compound & space group & functional & remark & result \\
\hline
LiSr₂TcO₆ (lithium strontium technetium oxide) & No. 87 & PBE & - & conventional cell volume (Z = 2) 248.4 Å³ \\
Zn₄SeTe₃ & No. 25 & HSE06 & - & unit cell volume 219.6 Å³; number of formula units Z 1 \\
WReS₂Se₂ & No. 164 & PBE+D3(BJ) & - & unit cell volume (Z = 2) 219.5 Å³; volume per atom 18.29 Å³ \\
intermetallic La₃Ru₂Ga₃ & No. 12 & PBEsol & - & volume of the conventional unit cell (Z = 2) 360.6 Å³ \\
BaPtZn₂Ge (barium platinum zinc germanide) & No. 107 & PET-OMat-S (machine-learned potential) & - & unit cell volume (10 atoms) 219.7 Å³; volume per atom 21.97 Å³ \\
InSn & P63/mmc & r2SCAN & - & unit cell volume (4 atoms) 115.3 Å³ \\
Sr₃CaNp₂N₆ (strontium calcium neptunium nitride) & No. 12 & r2SCAN & - & volume of the unit cell 394.6 Å³; number of atoms in the cell 24; volume per atom 16.44 Å³ \\
cesium iodate (CsIO₃) & No. 160 & MS2 & - & unit cell volume (hexagonal axes, Z = 3) 309.8 Å³ \\
TiSnPtS₆ (titanium tin platinum sulfide) & No. 156 & r2SCAN+rVV10 & - & unit cell volume 184.7 Å³; number of atoms in the cell 9 \\
Be₂Zn₂TeS₃ & No. 8 & PBEsol & - & unit-cell volume 296.3 Å³; number of formula units Z 2 \\
BiCuPdSe3 & P212121 & r2SCAN & - & conventional cell volume 554.6 Å³; number of atoms in the cell 24 \\
TlAgMgCl₄ (thallium silver magnesium chloride) & No. 11 & r2SCAN+rVV10 & - & volume of the unit cell 361.2 Å³; number of formula units Z 2 \\
GaSbTa₂O₈ & No. 3 & r2SCAN & - & cell volume 143.3 Å³; number of atoms in the cell 12 \\
intermetallic MgZrCuAg & No. 216 & HSE06 & - & unit cell volume (16 atoms) 283.8 Å³; volume per atom 17.74 Å³ \\
KIrS₂ (potassium iridium sulfide) & No. 166 & optB88-vdW & - & cell volume (hexagonal axes) 241.2 Å³; number of formula units Z 3; volume per atom 20.10 Å³ \\
α-tin & No. 227 & MACE-MPA-0 (machine-learned potential) & - & unit cell volume 286.4 Å³; number of atoms in the cell 8; volume per atom 35.80 Å³ \\
ZnGeTeO6 & P42nm & r2SCAN & - & conventional cell volume 187.2 Å³; number of formula units Z 2 \\
Ga₂TeS₂ & No. 9 & r2SCAN+rVV10 & - & volume of the unit cell (20 atoms) 487.6 Å³; volume per atom 24.38 Å³ \\
Al2SeS & R3m & PET-MAD-S 1.6+D3(BJ) (machine-learned potential) & - & unit cell volume (hexagonal axes) 281.0 Å³; number of atoms in the cell 12; volume per atom 23.42 Å³ \\
ZrWO₅ (zirconium tungsten oxide) & No. 25 & PET-MAD-S 1.6 (machine-learned potential) & - & volume of the conventional unit cell 186.8 Å³; number of formula units Z 2; volume per atom 13.35 Å³ \\
BaMg4Ge2 & P42/mnm & PBE & - & cell volume 344.1 Å³; number of formula units Z 2 \\
intermetallic Ca₂Pd₃Pt₃Al₄ & No. 65 & vdW-DF2 & - & conventional cell volume (24 atoms) 463.4 Å³ \\
Bi2OS2 & P4/nmm & PET-OMat-S+D3(BJ) (machine-learned potential) & - & unit cell volume (10 atoms) 216.2 Å³ \\
CN & No. 58 & r2SCAN & - & unit cell volume 49.33 Å³; number of formula units Z 4 \\
ZrPd2Mg & Fm-3m & PBEsol & - & cell volume V 271.5 Å³; number of formula units Z 4; volume per atom 16.97 Å³ \\
Sr₂SnTiO₆ (strontium tin titanium oxide) & No. 25 & PBEsol & doubtful & unit cell volume 126.5 Å³; number of formula units Z 1; volume per atom 12.65 Å³ \\
BaSrCuGe & R3m & r2SCAN+rVV10 & - & unit cell volume (hexagonal axes) 417.1 Å³; number of atoms in the cell 12 \\
intermetallic Y₂ZrNb & No. 25 & PET-MAD-S 1.6 (machine-learned potential) & doubtful: it relaxed to a cell whose proportions differ from the given one's by over 8% & unit cell volume (4 atoms) 103.2 Å³ \\
W3O6(BO3)2 & P1 & r2SCAN & - & unit cell volume 248.4 Å³; number of atoms in the cell 17 \\
intermetallic Ti₃Mo₂ & No. 166 & vdW-DF3-opt2 & - & cell volume V (hexagonal axes, 15 atoms) 238.5 Å³ \\
Gd₂Pd₅S₈ (gadolinium palladium sulfide) & No. 115 & r2SCAN & - & unit cell volume (Z = 1) 294.3 Å³; volume per atom 19.62 Å³ \\
Ag2Cu2Al7In & Fmm2 & PBEsol & - & unit-cell volume 841.9 Å³; number of atoms in the cell 48; volume per atom 17.54 Å³ \\